DFT results

Cr2Ti3V(PO4)6 (space group P1) by r2SCAN+U → electron DOS mass m_de 13 m₀, effective density of states in the conduction band at 300 K 1.2e+21 cm^-3, E(next same-spin CB) − E(lowest CB) 0.01 eV, energy of the opposite-spin conduction band minimum above the CBM 0.13 eV, hole DOS mass m_dh 14 m₀, valence-band effective DOS at 300 K 1.4e+21 cm^-3